Computed values

## NbRh$_{3}$Ga$_{2}$ (P4/mmm)
r2SCAN results
N_4d(E$_{F}$) of Nb in states/(eV·Nb atom): 0.77
N_4d(E$_{F}$) of Rh in states/(eV·Rh atom): 0.29
N_4s(E$_{F}$) of Ga in states/(eV·Ga atom): 0.011
N_4p(E$_{F}$) of Ga in states/(eV·Ga atom): 0.083

## Zr$_{3}$Cu$_{2}$Al$_{7}$ (R$\bar{3}$m)
r2SCAN results
N_4d(E$_{F}$) of Zr in states/(eV·Zr atom): 0.81
N_3d(E$_{F}$) of Cu in states/(eV·Cu atom): 0.070
N_3p(E$_{F}$) of Al in states/(eV·Al atom): 0.086

## ScPtIn$_{4}$ (Cmcm)
r2SCAN results
N_3d(E$_{F}$) of Sc in states/(eV·Sc atom): 0.59
N_5d(E$_{F}$) of Pt in states/(eV·Pt atom): 0.10
N_5s(E$_{F}$) of In in states/(eV·In atom): 0.031
N_5p(E$_{F}$) of In in states/(eV·In atom): 0.16

## Sr$_{2}$ZnGa$_{4}$Ge$_{3}$ (P$\bar{4}$m2)
r2SCAN results
N_4d(E$_{F}$) of Sr in states/(eV·Sr atom): 0.18
N_3d(E$_{F}$) of Zn in states/(eV·Zn atom): 0.008
N_4s(E$_{F}$) of Ga in states/(eV·Ga atom): 0.075
N_4p(E$_{F}$) of Ga in states/(eV·Ga atom): 0.21
N_4s(E$_{F}$) of Ge in states/(eV·Ge atom): 0.051
N_4p(E$_{F}$) of Ge in states/(eV·Ge atom): 0.14

## Co$_{12}$P$_{7}$ (P$\bar{6}$)
r2SCAN results
N_3d(E$_{F}$) of Co in states/(eV·Co atom): 0.54
N_3p(E$_{F}$) of P in states/(eV·P atom): 0.12

## Zr$_{4}$AgIn (Cmmm)
r2SCAN results
N_4d(E$_{F}$) of Zr in states/(eV·Zr atom): 1.11
N_4d(E$_{F}$) of Ag in states/(eV·Ag atom): 0.070
N_5s(E$_{F}$) of In in states/(eV·In atom): 0.018
N_5p(E$_{F}$) of In in states/(eV·In atom): 0.60

## Hf$_{2}$Rh$_{4}$Pt$_{2}$B (I4/mmm)
r2SCAN results
N_5d(E$_{F}$) of Hf in states/(eV·Hf atom): 0.061
N_4d(E$_{F}$) of Rh in states/(eV·Rh atom): 0.86
N_5d(E$_{F}$) of Pt in states/(eV·Pt atom): 0.55
N_2p(E$_{F}$) of B in states/(eV·B atom): 0.060

## La$_{2}$Cu$_{15}$Zn$_{2}$ (R$\bar{3}$m)
r2SCAN results
N_5d(E$_{F}$) of La in states/(eV·La atom): 1.48
N_4f(E$_{F}$) of La in states/(eV·La atom): 0.085
N_3d(E$_{F}$) of Cu in states/(eV·Cu atom): 0.13
N_3d(E$_{F}$) of Zn in states/(eV·Zn atom): 0.009

## BaPt3Ga2 (P6/mmm)
r2SCAN results
N_5d(E$_{F}$) of Ba in states/(eV·Ba atom): 0.30
N_5d(E$_{F}$) of Pt in states/(eV·Pt atom): 0.15
N_4s(E$_{F}$) of Ga in states/(eV·Ga atom): 0.053
N_4p(E$_{F}$) of Ga in states/(eV·Ga atom): 0.24

## Rh$_{5}$Ga$_{2}$P (Pbam)
r2SCAN results
N_4d(E$_{F}$) of Rh in states/(eV·Rh atom): 0.82
N_4s(E$_{F}$) of Ga in states/(eV·Ga atom): 0.022
N_4p(E$_{F}$) of Ga in states/(eV·Ga atom): 0.084
N_3p(E$_{F}$) of P in states/(eV·P atom): 0.15

## Zr8Pd3Ag (P4/mmm)
r2SCAN results
N_4d(E$_{F}$) of Zr in states/(eV·Zr atom): 0.59
N_4d(E$_{F}$) of Pd in states/(eV·Pd atom): 0.25
N_4d(E$_{F}$) of Ag in states/(eV·Ag atom): 0.038

## Ca$_{4}$Ag$_{3}$ (R$\bar{3}$m)
r2SCAN results
N_3d(E$_{F}$) of Ca in states/(eV·Ca atom): 0.97
N_4d(E$_{F}$) of Ag in states/(eV·Ag atom): 0.027

## Nb$_{14}$WIr (Cmmm)
r2SCAN results
N_4d(E$_{F}$) of Nb in states/(eV·Nb atom): 0.88
N_5d(E$_{F}$) of W in states/(eV·W atom): 0.50
N_5d(E$_{F}$) of Ir in states/(eV·Ir atom): 0.30

## ScCo4Sn6 (I-42m)
r2SCAN results
N_3d(E$_{F}$) of Sc in states/(eV·Sc atom): 0.55
N_3d(E$_{F}$) of Co in states/(eV·Co atom): 0.67
N_5s(E$_{F}$) of Sn in states/(eV·Sn atom): 0.023
N_5p(E$_{F}$) of Sn in states/(eV·Sn atom): 0.18

## Zr$_{2}$Pd$_{3}$Al (P6$_{3}$/mmc)
r2SCAN results
N_4d(E$_{F}$) of Zr in states/(eV·Zr atom): 1.09
N_4d(E$_{F}$) of Pd in states/(eV·Pd atom): 0.24
N_3p(E$_{F}$) of Al in states/(eV·Al atom): 0.37

## SrMg2Pd2 (I4/mmm)
r2SCAN results
N_4d(E$_{F}$) of Sr in states/(eV·Sr atom): 0.57
N_4d(E$_{F}$) of Pd in states/(eV·Pd atom): 0.19

## ScMgRu (Cmcm)
r2SCAN results
N_3d(E$_{F}$) of Sc in states/(eV·Sc atom): 0.39
N_4d(E$_{F}$) of Ru in states/(eV·Ru atom): 0.36

## PdCuZn (I4mm)
r2SCAN results
N_4d(E$_{F}$) of Pd in states/(eV·Pd atom): 0.31
N_3d(E$_{F}$) of Cu in states/(eV·Cu atom): 0.090
N_3d(E$_{F}$) of Zn in states/(eV·Zn atom): 0.008

## ScPd$_{2}$Au (P4/mmm)
r2SCAN results
N_3d(E$_{F}$) of Sc in states/(eV·Sc atom): 0.11
N_4d(E$_{F}$) of Pd in states/(eV·Pd atom): 0.086
N_5d(E$_{F}$) of Au in states/(eV·Au atom): 0.042

## RhZn$_{13}$ (C2/m)
r2SCAN results
N_4d(E$_{F}$) of Rh in states/(eV·Rh atom): 0.24
N_3d(E$_{F}$) of Zn in states/(eV·Zn atom): 0.005

## Y$_{3}$Ru$_{2}$Au (P4/mmm)
r2SCAN results
N_4d(E$_{F}$) of Y in states/(eV·Y atom): 0.40
N_4d(E$_{F}$) of Ru in states/(eV·Ru atom): 0.49
N_5d(E$_{F}$) of Au in states/(eV·Au atom): 0.083

## SrAgSn$_{3}$ (Cmcm)
r2SCAN results
N_4d(E$_{F}$) of Sr in states/(eV·Sr atom): 0.18
N_4d(E$_{F}$) of Ag in states/(eV·Ag atom): 0.050
N_5s(E$_{F}$) of Sn in states/(eV·Sn atom): 0.070
N_5p(E$_{F}$) of Sn in states/(eV·Sn atom): 0.31

## Sr$_{3}$SnBi$_{4}$ (Pmn2$_{1}$)
r2SCAN+rVV10 results
N_4d(E$_{F}$) of Sr in states/(eV·Sr atom): 0.27
N_5s(E$_{F}$) of Sn in states/(eV·Sn atom): 0.041
N_5p(E$_{F}$) of Sn in states/(eV·Sn atom): 0.62
N_6s(E$_{F}$) of Bi in states/(eV·Bi atom): 0.024
N_6p(E$_{F}$) of Bi in states/(eV·Bi atom): 0.62

## Nb$_{2}$RhAu$_{2}$ (Immm)
r2SCAN results
N_4d(E$_{F}$) of Nb in states/(eV·Nb atom): 1.01
N_4d(E$_{F}$) of Rh in states/(eV·Rh atom): 0.36
N_5d(E$_{F}$) of Au in states/(eV·Au atom): 0.13

## Cr$_{3}$PdPt$_{12}$ (P4/mmm)
r2SCAN results
N_3d(E$_{F}$) of Cr in states/(eV·Cr atom): 1.36
N_4d(E$_{F}$) of Pd in states/(eV·Pd atom): 0.92
N_5d(E$_{F}$) of Pt in states/(eV·Pt atom): 1.17

## Ca8RuAg2 (Cm)
r2SCAN results
N_3d(E$_{F}$) of Ca in states/(eV·Ca atom): 0.47
N_4d(E$_{F}$) of Ru in states/(eV·Ru atom): 0.45
N_4d(E$_{F}$) of Ag in states/(eV·Ag atom): 0.022

## Li2Mn2As2H (I4/mmm)
r2SCAN results
N_3d(E$_{F}$) of Mn in states/(eV·Mn atom): 0.42
N_4s(E$_{F}$) of As in states/(eV·As atom): 0.015
N_4p(E$_{F}$) of As in states/(eV·As atom): 0.37
N_1s(E$_{F}$) of H in states/(eV·H atom): 0.047

## Ni$_{7}$Ir$_{3}$Si$_{4}$ (C2/m)
r2SCAN results
N_3d(E$_{F}$) of Ni in states/(eV·Ni atom): 0.63
N_5d(E$_{F}$) of Ir in states/(eV·Ir atom): 0.75
N_3p(E$_{F}$) of Si in states/(eV·Si atom): 0.19

## Ti$_{2}$CoCu (P4/mmm)
r2SCAN results
N_3d(E$_{F}$) of Ti in states/(eV·Ti atom): 0.61
N_3d(E$_{F}$) of Co in states/(eV·Co atom): 0.24
N_3d(E$_{F}$) of Cu in states/(eV·Cu atom): 0.10

## La5Sn3O (I4/mcm)
r2SCAN results
N_5d(E$_{F}$) of La in states/(eV·La atom): 0.67
N_4f(E$_{F}$) of La in states/(eV·La atom): 0.057
N_5s(E$_{F}$) of Sn in states/(eV·Sn atom): 0.005
N_5p(E$_{F}$) of Sn in states/(eV·Sn atom): 0.096
N_2p(E$_{F}$) of O in states/(eV·O atom): 0.040

## YPt$_{4}$CuGa$_{2}$ (R$\bar{3}$m)
r2SCAN results
N_4d(E$_{F}$) of Y in states/(eV·Y atom): 0.47
N_5d(E$_{F}$) of Pt in states/(eV·Pt atom): 0.21
N_3d(E$_{F}$) of Cu in states/(eV·Cu atom): 0.15
N_4s(E$_{F}$) of Ga in states/(eV·Ga atom): 0.044
N_4p(E$_{F}$) of Ga in states/(eV·Ga atom): 0.32

## Ni$_{5}$SnSb (P4/mmm)
r2SCAN results
N_3d(E$_{F}$) of Ni in states/(eV·Ni atom): 0.50
N_5s(E$_{F}$) of Sn in states/(eV·Sn atom): 0.017
N_5p(E$_{F}$) of Sn in states/(eV·Sn atom): 0.37
N_5s(E$_{F}$) of Sb in states/(eV·Sb atom): 0.065
N_5p(E$_{F}$) of Sb in states/(eV·Sb atom): 0.20